{"compound": "CoMnO8P2", "space_group": "P1", "method": "r2SCAN+U", "hole effective mass m_h* at 16° from the b* axis [m0]": 1.6, "m*_h (17° off [10−1]) [m0]": 4.7, "m*_h (7° off [101]) [m0]": 21}
{"compound": "SrSe2", "space_group": "C2/c", "method": "r2SCAN+rVV10", "m*_h,a [m0]": 0.58, "effective mass of holes in the b direction [m0]": 1.4, "hole effective mass m_h* normal to the (001) plane [m0]": 5.8}
{"compound": "AlNaO3Rb2", "space_group": "C2/m", "method": "r²SCAN", "m*_h (18° off [101]) [m0]": 4.6, "m*_h (18° off [10−1]) [m0]": 20, "effective mass of holes in the b direction [m0]": 24}
{"compound": "C16H15N", "space_group": "P21", "method": "r2SCAN+rVV10", "m*_h,a [m0]": 2.7, "effective mass of holes in the b direction [m0]": 9.3}
{"compound": "C8H16Cl3N4S2Sb", "space_group": "P-1", "method": "r2SCAN+rVV10", "m_h at 13° to [001] [m0]": 1.2, "hole mass 22° off the a-axis [m0]": 4.0, "hole effective mass m_h* at 14° from the b* axis [m0]": 13}
{"compound": "ClHNa2O", "space_group": "P21/m", "method": "r²SCAN", "effective mass of holes in the b direction [m0]": 1.5, "m*_h,a [m0]": 26}
{"compound": "BaF6KPd", "space_group": "Cm", "method": "r²SCAN", "effective mass of holes in the b direction [m0]": 12}
{"compound": "FeLiMnO4", "space_group": "Imma", "method": "r2SCAN+U", "effective mass of holes in the b direction [m0]": 0.82, "effective hole mass along the crystallographic c axis [m0]": 2.1, "m*_h,a [m0]": 5.3}
{"compound": "ordered Cd0.5Zn0.5O", "space_group": "P-4m2", "method": "r²SCAN", "effective mass of holes in the a–b plane [m0]": 1.3, "effective hole mass along the crystallographic c axis [m0]": 1.5}
{"compound": "K2LuO8RbV2", "space_group": "P-3m1", "method": "r²SCAN", "effective mass of holes in the a–b plane [m0]": 6.3, "effective hole mass along the crystallographic c axis [m0]": 4.1}
{"compound": "Br3NbS", "space_group": "C2/c", "method": "r2SCAN+rVV10", "m*_h (20° off [10−1]) [m0]": 1.5, "m*_h (15° off [101]) [m0]": 2.6, "effective mass of holes in the b direction [m0]": 2.8}
{"compound": "CuFe2InSe4", "space_group": "I-42m", "method": "r²SCAN", "effective mass of holes in the a–b plane [m0]": 0.94, "effective hole mass along the crystallographic c axis [m0]": 12}
{"compound": "CdGa2O6Si", "space_group": "C2/c", "method": "r²SCAN", "effective hole mass along the crystallographic c axis [m0]": 9.8, "effective mass of holes normal to the (100) plane [m0]": 13, "effective mass of holes in the b direction [m0]": 41}
{"compound": "KSr2AcTe4", "space_group": "P2/m", "method": "r2SCAN+rVV10", "hole effective mass along [101] [m0]": 0.71, "effective mass of holes in the b direction [m0]": 0.79, "hole effective mass along [10−1] [m0]": 1.3}
{"compound": "Bi2F8Fe", "space_group": "C2/m", "method": "r2SCAN+U", "effective mass of holes in the b direction [m0]": 13}
{"compound": "C8H8BrN3O2S", "space_group": "P-1", "method": "r2SCAN+rVV10", "m*_h,a [m0]": 1.9}